{"compound": "CuFeNNi₂", "space_group": "P4/mmm", "method": "PBEsol+DMFT", "largest persistent d-electron local moment in the paramagnet [μB]": 2.278, "largest instantaneous d-shell moment m_inst [μB]": 2.575}
{"compound": "Ir₂NiSe₄", "space_group": "C2/m", "method": "PBEsol+DMFT", "largest persistent d-electron local moment in the paramagnet [μB]": 0.452, "largest instantaneous d-shell moment m_inst [μB]": 1.047, "quasiparticle mass renormalization": 1.649}
{"compound": "CoMn₃Si₄", "space_group": "R3", "method": "PBEsol+DMFT", "largest persistent d-electron local moment in the paramagnet [μB]": 0.632, "largest instantaneous d-shell moment m_inst [μB]": 1.965}
{"compound": "CuFeSb", "space_group": "R3m", "system": "(11-20) surface, 6.1 Å film", "method": "PBEsol+DMFT", "remark": "doubtful: the cells may differ in a second way, such as a distortion that only some of them made, so their differences needn't come from the stated change", "largest persistent d-electron local moment in the paramagnet [μB]": 2.450, "largest instantaneous d-shell moment m_inst [μB]": 2.678}
{"compound": "Zr2RuPt3Si4", "space_group": "P-4m2", "method": "PBEsol+DMFT", "largest persistent d-electron local moment in the paramagnet [μB]": 0.000, "largest instantaneous d-shell moment m_inst [μB]": 1.415, "quasiparticle mass renormalization": 1.012}
{"compound": "CoNi₅S₈", "space_group": "F4̄3m", "method": "PBEsol+DMFT", "largest persistent d-electron local moment in the paramagnet [μB]": 0.239, "largest instantaneous d-shell moment m_inst [μB]": 1.539, "quasiparticle mass renormalization": 1.279}
{"compound": "Ag₂In₃Ni", "space_group": "P3m1", "method": "PBEsol+DMFT", "largest persistent d-electron local moment in the paramagnet [μB]": 0.170, "largest instantaneous d-shell moment m_inst [μB]": 0.972, "quasiparticle mass renormalization": 1.335}
{"compound": "CsCl-type CoSi", "space_group": "Pm-3m", "system": "Ti substituting for Co, 12.5% Ti", "method": "PBEsol+DMFT", "largest persistent d-electron local moment in the paramagnet [μB]": 0.255, "largest instantaneous d-shell moment m_inst [μB]": 1.692}